| Compound | Symmetry | System | Theory | Result |
|---|---|---|---|---|
| B7NP6 | I-4m2 | -1.5% biaxial strain in the (001) plane | mBJ | electron effective mass 0.39 electron masses |
| YInSe2 | R-3m, no. 166 | - | r²SCAN+rVV10 | magnetic moment 0.00 μB per atom |